LDA predicts that B substituting for Al in chalcopyrite CuAlSe2 (I-42d) (1 in 8) has a calculated max. energy gap near EF of 1.207 eV and a calculated energy separation between the highest filled and lowest empty states of 1.207 eV. In the lab, undoped CuAlSe2 (chalcopyrite, I-42d) shows a band gap of 2.67 eV.

r2SCAN with HSE06 band edges predicts that N substituting for O (NO) in monoclinic K2ZrGe2O7 (C2/c) (site 4e at 0 0.14 0.25) (remark: further charges may be stable) has a spectral width of the emission at T = 300 K (e⁻ capture, initial q = 0) of 0.72 eV.

r2SCAN predicts that CuP2S6 (C2/c) has a G of 13.9 GPa, an E of 36.0 GPa, a lateral contraction ratio ν of 0.30, a ρ_calc of 2.75 g/cm^3 and a bulk modulus B of 29.9 GPa.

r2SCAN predicts that triclinic Ba7Ta3O15 (P1) has an effective mass of holes in the a direction of 5.5 m0, an effective mass of holes at an angle of 22° to [01−1] of 26 m0 and an effective mass of holes at an angle of 22° to [1−1−1] of 48 m0.

r2SCAN predicts that orthorhombic Ba3Pt4Sn4 (Immm) has a worst-axis resistivity scaling figure of merit ρ0 × λ of 80.3 ×10⁻¹⁶ Ω m².

r2SCAN gives NaLi2Np3Se6 (C2/m) a magnitude of the spin contribution to the neptunium magnetic moment in the presence of SOC of 3.56 μB and a total spin magnetic moment with spin-orbit coupling of 3.88 μB per formula unit.

r2SCAN+SOC gives orthorhombic La2SbTe (Cmme) a volume per atom of 35 A^3/atom.

r2SCAN gives monoclinic Zr2TiNiPd3As4 (Pm) a Drude plasma frequency of 0.95 eV, a root mean square (RMS) electron velocity on the Fermi surface of 1.81 ×10⁵ m/s, a ρλ of 109 ×10⁻¹⁶ Ω m², a minimum unscreened plasma frequency of 0.74 eV, a Drude plasma energy (maximum over directions) of 1.06 eV and a resistivity–mean free path product along the best axis of 83.1 ×10⁻¹⁶ Ω m².

r2SCAN+rVV10 gives trigonal NaAgSbBr6 (P312) a DOS at EF with SOC of 0.54 per eV per atom.

r2SCAN predicts that α-cesium fluorosulfite has an energy above the hull (EAH) of 53 meV/atom, an E_coh of 3.96 eV per atom and a ρ_calc of 3.40 g/cm^3.

r2SCAN + SOC predicts that holes in Sr2HfSnO6 (P21/c) has a maximum power factor per unit relaxation time (PF/τ) at 300 K of 24 ×10¹⁰ W/(m K² s).

r2SCAN predicts that cubic Ca6ZrSe8 (Fm-3m) has a softest optical mode frequency at q = 0 (negative if unstable) of 78.54 cm⁻¹.